Simulation summary

r2SCAN run on YTh2P3 (Immm) finished: field gradient Vzz (Y) = 1.20 ×10²¹ V/m², field gradient's asymmetry (Y) = 0.37, field gradient Vzz (Th) = -1.49 ×10²¹ V/m², field gradient's asymmetry (Th) = 0.61, quadrupole coupling size (Th) = 112 MHz, highest NQR line (Th) = 31.6 MHz
r2SCAN run on La8Ni2Ru (C2/m) finished: field gradient Vzz (Ni) = 6.95 ×10²¹ V/m², field gradient's asymmetry (Ni) = 0.73, quadrupole coupling size (Ni) = 27.2 MHz, highest NQR line (Ni) = 14.8 MHz, field gradient Vzz (Ru) = -2.17 ×10²¹ V/m², field gradient's asymmetry (Ru) = 0.50
r²SCAN+rVV10 run on TlErS2 (R-3m) finished: field gradient Vzz (Tl) = -8.06 ×10²¹ V/m², field gradient's asymmetry (Tl) = 0.00, field gradient Vzz (S) = 1.15 ×10²¹ V/m², field gradient's asymmetry (S) = 0.00, quadrupole coupling size (S) = 1.93 MHz, highest NQR line (S) = 0.963 MHz
r2SCAN run on BaBi2F11 (Ibam) finished: field gradient Vzz (Ba) = -2.50 ×10²¹ V/m², field gradient's asymmetry (Ba) = 0.98, quadrupole coupling size (Ba) = 14.3 MHz, highest NQR line (Ba) = 8.22 MHz, field gradient Vzz (Bi) = 30.1 ×10²¹ V/m², field gradient's asymmetry (Bi) = 0.10